First-principles data

DFT-r2SCAN predicts that ZrNbMn3Ga [P-3m1] has a D_calc of 7.36 g/cm³, a signed distance to the hull of all other phases (positive above) of 25 meV per atom, a cohesive energy per atom of 4.35 eV per atom and a DOS at EF of 0.70 per eV per atom.

rev-vdW-DF2 gives Cs2Rb2O [Pbam] a D_calc of 2.69 g/cm³, a signed distance to the hull of all other phases (positive above) of 39 meV per atom and a DOS at EF of 0.51 per eV per atom.

r2SCAN+U predicts that Ni8O9 [P-31m] has a D_calc of 6.36 g/cm³, a signed distance to the hull of all other phases (positive above) of 75 meV per atom and a DOS at EF of 0.36 per eV per atom.

Measurements on CaWO4 (scheelite, I41/a) find a density of 6.1 g/cm³ (single crystal). DFT-PBEsol predicts that CaWO4 [R-3m] has a D_calc of 7.198 g/cm³, an average distance from each atom to its closest neighbor of 2.028 Å, an a-axis length of 3.640 Å, a c-axis length of 17.37 Å and a mean distance d_avg of the 2 nearest atoms from the W site of 1.867 Å.

r2SCAN+rVV10 predicts that Sr10V6O25 [P-6] has a D_calc of 4.08 g/cm³, a signed distance to the hull of all other phases (positive above) of 26 meV per atom and a cohesive energy per atom of 6.06 eV per atom.

r2SCAN+rVV10 predicts that amorphous 69.4SiO2·17.6Y2O3·12.9SrO (remark: a learned potential made the glass) has a material density of 3.524 g/cm³, a Young's modulus E of 79.706 GPa, a mean number of nearest neighbours around a cation of 5.082, an average bond distance of 2.043 Å and an energy of formation of -3.297 eV per atom.

r2SCAN+rVV10 predicts that amorphous 59.2SiO2-40.8CaO (mol%) (remark: a learned potential made the glass) has a material density of 2.69 g/cm³.

r2SCAN+rVV10 predicts that amorphous 57.5ZnO·32SnO2·10.5Ga2O3 (remark: a learned potential made the glass) has a material density of 5.873 g/cm³, a Young's modulus E of 112 GPa, a mean number of nearest neighbours around a cation of 4.76, an average bond distance of 1.996 Å and an energy of formation of -1.72 eV per atom.

Experimentally, BiNbO4 (phase not stated) has a density of 7.297 g/cm³ (from XRD lattice parameters). DFT-r2SCAN predicts that triclinic BiNbO4 has a D_calc of 7.36 g/cm³, a signed distance to the hull of all other phases (positive above) of 8 meV per atom and a cohesive energy per atom of 5.64 eV per atom.

r2SCAN+rVV10 gives a-Ge45Se55 (remark: a learned potential made the glass) a material density of 4.620 g/cm³, a Young's modulus E of 24.748 GPa, a ⟨CN⟩ of 2.893, an average bond distance of 2.466 Å and an energy of formation of -0.150 eV per atom.

r2SCAN+rVV10 predicts that an amorphous solid of 57.5% SiO2, 18.3% CaO, 9.9% MgO, 11.0% Na2O, 3.3% Li2O by moles (remark: a learned potential made the glass) has a material density of 2.56 g/cm³.

r2SCAN+D3(BJ) predicts that ZnP2Te [R3m] has a D_calc of 4.913 g/cm³, an average distance from each atom to its closest neighbor of 2.406 Å, an a-axis length of 3.819 Å, a c-axis length of 20.47 Å and a mean first-shell distance at the P site of 2.400 Å.

r2SCAN+U gives CuAuCrO5 [P-1] a D_calc of 5.11 g/cm³ and a signed distance to the hull of all other phases (positive above) of 84 meV per atom.

DFT-r2SCAN predicts that TaSiAs [P4/nmm] has a D_calc of 9.78 g/cm³, a signed distance to the hull of all other phases (positive above) of -50 meV per atom, a cohesive energy per atom of 5.68 eV per atom and a DOS at EF of 0.24 per eV per atom.

r2SCAN+U gives NiPdF4 [P-1] a D_calc of 5.28 g/cm³ and a signed distance to the hull of all other phases (positive above) of 87 meV per atom.

DFT-r2SCAN predicts that amorphous Ti45B32Ta23 (remark: a learned potential made the glass) has a material density of 8.06 g/cm³.